Computed values

| Crystal | Space group | System | Functional | Remark | Surface energy [J/m2] |
|---|---|---|---|---|---|
| orthorhombic AuCa₂Ga | Amm2, orthorhombic | (010) face, 8.2 Å thick film | HSE06 | doubtful: it includes the strain energy of another functional's geometry | 0.72 |